trigonal NbWTiC3 (P3m1) by SevenNet-l3i5 (machine-learned potential) → unit cell volume 63.90 Å³, number of atoms in the cell 6
rhombohedral ordered InP0.4As0.6 (R3m) by r2SCAN+rVV10 → cell volume V (hexagonal axes) 811.2 Å³, number of atoms in the cell 30